First-principles data

When zinc-blende InP [F-43m] is calculated with DFT (LDA), the unit-cell volume (8 atoms) is 199.2 Å³.
When orthorhombic Fe5SbAs3 [Imm2, No. 44] is calculated with DFT-PBEsol, the unit-cell volume (Z = 2) is 249.1 Å³.
We ran r2SCAN+rVV10 on rhombohedral HfBiFeCaO6 [R3, No. 146] (remark: not the ground state) and found that its unit-cell volume (hexagonal axes) is 395.4 Å³ and its number of atoms in the cell is 30.
When rhombohedral InGa3P3Bi [R3m, No. 160] is calculated with DFT-PBEsol, the unit-cell volume (hexagonal axes) is 578.3 Å³, the number of atoms in the cell is 24 and the volume per atom is 24.09 Å³.
We ran DFT-r2SCAN on orthorhombic nickel platinum germanide (Ni6Pt5Ge) [Immm, No. 71] and found that its unit-cell volume is 311.3 Å³ and its number of formula units Z is 2.
When trigonal ZrSi3S8 [P-3m1, No. 164] is calculated with SevenNet-0+D3(BJ) (machine-learned potential), the unit-cell volume (Z = 1) is 236.2 Å³.
We ran DFT-r2SCAN on hexagonal intermetallic Ta2RhAl3 [P63/mmc, No. 194] and found that its unit-cell volume is 182.5 Å³, its number of atoms in the cell is 12 and its volume per atom is 15.21 Å³.
We ran DFT-r2SCAN on CaSn(PO4)2 [C2/c] and found that its unit-cell volume (Z = 4) is 602.4 Å³.
We ran PBEsol+D3 on Sr2Sb2O2S3 [C2/m] and found that its unit-cell volume (18 atoms) is 375.5 Å³ and its volume per atom is 20.86 Å³.
When MgZnGa [P63/mmc] is calculated with DFT (LDA), the unit-cell volume (Z = 2) is 98.85 Å³ and the volume per atom is 16.48 Å³.
When hexagonal intermetallic Nb2Mn3Co [P63/mmc, No. 194] is calculated with DFT-r2SCAN, the unit-cell volume is 168.0 Å³ and the number of atoms in the cell is 12.
We ran DFT-r2SCAN on Li3Pu2Rh4 [P-3m1] and found that its unit-cell volume is 144.0 Å³ and its number of atoms in the cell is 9.
We ran MACE-MPA-0 (machine-learned potential) on rhombohedral calcium copper arsenide (CaCu4As2) [R-3m, No. 166] and found that its unit-cell volume (hexagonal axes, 21 atoms) is 341.4 Å³ and its volume per atom is 16.26 Å³.
We ran DFT-r2SCAN on monoclinic CdPbSSe [C2/m, No. 12] and found that its unit-cell volume (16 atoms) is 395.7 Å³ and its volume per atom is 24.73 Å³.
We ran r2SCAN+D3(BJ)-ATM+SOC on triclinic C12H10As2Te2 [P1, No. 1] and found that its unit-cell volume (26 atoms) is 358.7 Å³.
When hexagonal silver hafnium oxide (Ag2Hf3O7) [P63, No. 173] is calculated with DFT-HSE06, the unit-cell volume (24 atoms) is 307.7 Å³.
We ran DFT-r2SCAN on tetragonal intermetallic MgCuAu2 [P4/mmm, No. 123] and found that its unit-cell volume (4 atoms) is 63.16 Å³.
When Ni3Si [Pm-3m] is calculated with AM05, the unit-cell volume (Z = 1) is 41.48 Å³ and the volume per atom is 10.37 Å³.
When hexagonal intermetallic Sr2AgPdAu8 [P-6m2, No. 187] is calculated with MACE-MPA-0 (machine-learned potential), the unit-cell volume (Z = 1) is 261.1 Å³.
We ran PET-OMAD-S+D3(BJ) (machine-learned potential) on orthorhombic Al2InB3N6 [Amm2, No. 38] and found that its unit-cell volume is 232.6 Å³ and its number of formula units Z is 2.
When ordered Hf0.5Zr0.5O2 [R-3m, No. 166] is calculated with DFT-r2SCAN, the unit-cell volume (hexagonal axes, 18 atoms) is 194.6 Å³.
We ran DFT-r2SCAN on tetragonal magnesium rhodium aluminum boride (Mg2Rh5AlB2) [P4/mbm, No. 127] and found that its unit-cell volume (20 atoms) is 252.8 Å³ and its volume per atom is 12.64 Å³.
When rhombohedral palladium telluride (Pd3Te8) [R-3, No. 148] is calculated with DFT-r2SCAN, the unit-cell volume (hexagonal axes, Z = 3) is 846.1 Å³.
When hcp Hf [P63/mmc] is calculated with PET-OMat-S (machine-learned potential), the unit-cell volume is 44.82 Å³ and the number of atoms in the cell is 2.
We ran DFT-PBEsol on In5AlP5Sb [Pmm2] and found that its unit-cell volume is 309.8 Å³ and its number of formula units Z is 1.
We ran rev-vdW-DF2 on InGaO2 [P4mm] and found that its unit-cell volume is 64.86 Å³ and its number of formula units Z is 1.
When orthorhombic ordered Sn0.25Si0.25Ge0.5 [Imm2, No. 44] is calculated with DFT-r2SCAN, the unit-cell volume is 397.8 Å³, the number of atoms in the cell is 16 and the volume per atom is 24.86 Å³.
We ran DFT-r2SCAN on cubic titanium osmium germanide (TiOs2Ge) [Fm-3m, No. 225] and found that its unit-cell volume is 225.2 Å³ and its number of formula units Z is 4.
When trigonal SrBaSe2O8 [P-3m1, No. 164] is calculated with DFT-r2SCAN, the unit-cell volume is 224.3 Å³ and the number of formula units Z is 1.
When monoclinic NbTaAs2O10 [Pm, No. 6] is calculated with DFT-r2SCAN, the unit-cell volume is 159.0 Å³, the number of atoms in the cell is 14 and the volume per atom is 11.36 Å³.
When orthorhombic thallium tantalum tungsten oxide (TlTaWO6) [Ima2, No. 46] is calculated with DFT-r2SCAN, the unit-cell volume (36 atoms) is 564.8 Å³.
We ran rev-vdW-DF2 on orthorhombic cesium potassium gallium arsenide (Cs2KGaAs2) [Ibam, No. 72] and found that its unit-cell volume is 828.5 Å³ and its number of atoms in the cell is 24.